compound & symmetry & theory & unit cell volume (hexagonal axes) [Å³] & number of formula units Z \\
\hline
K2SrCr2O8 & R-3m & DFT (r2SCAN) & 580.3 & 3 \\